Simulation summary

* tetragonal BaCdPF [No. 129]: DFT-PBE volume of the unit cell 183.1 Å³, number of atoms in the cell 8
* CaLaRhCo [Amm2]: DFT-r2SCAN (remark: doubtful: it relaxed to a cell whose proportions differ from the given one's by over 8%) conventional cell volume 191.5 Å³, number of atoms in the cell 8
* monoclinic ZnZrTe₃ [No. 11]: r2SCAN+rVV10 unit cell volume 2374 Å³, number of formula units Z 16, volume per atom 29.68 Å³
* LiBiO2 [Ibam]: r2SCAN+rVV10 cell volume V (32 atoms) 447.7 Å³
* monoclinic Ir₃Pt₂Ni [No. 12]: DFT-HSE06 unit cell volume (12 atoms) 166.2 Å³
* tetragonal BaNi₂P₈ [No. 139]: DFT-r2SCAN unit cell volume (Z = 2) 423.5 Å³
* tetragonal CaPtP [No. 109]: DFT-r2SCAN unit-cell volume 234.3 Å³, number of formula units Z 4
* tetragonal BaSe₂Te [No. 113]: DFT-PBEsol unit cell volume 223.9 Å³, number of atoms in the cell 8
* orthorhombic GeSi₃O₈ [No. 47]: PET-OMat-S (machine-learned potential) conventional cell volume 101.6 Å³, number of formula units Z 1, volume per atom 8.465 Å³
* trigonal Hg₂Zr₅N₄ [No. 164]: DFT-r2SCAN unit cell volume (11 atoms) 162.7 Å³
* hexagonal RuPd₅ [No. 189]: DFT-r2SCAN (remark: doubtful: two programs disagree under PBEsol) unit-cell volume 88.09 Å³, number of atoms in the cell 6
* monoclinic C₁₂H₈CdN₈ [No. 15]: r2SCAN+rVV10 unit cell volume (Z = 4) 1208 Å³
* D022 TaPd₃: PET-MAD-S 1.6 (machine-learned potential) cell volume 121.4 Å³, number of atoms in the cell 8
* KLaSn2O6 [P4/mmm]: MACE-MPA-0 (machine-learned potential) conventional cell volume 138.2 Å³, number of formula units Z 1, volume per atom 13.82 Å³
* Cu4SO [P-43m]: PBE+U cell volume V (6 atoms) 98.20 Å³, volume per atom 16.37 Å³
* orthorhombic Y₃Au₂Ga₉ [No. 71]: DFT-r2SCAN volume of the conventional unit cell (28 atoms) 526.7 Å³, volume per atom 18.81 Å³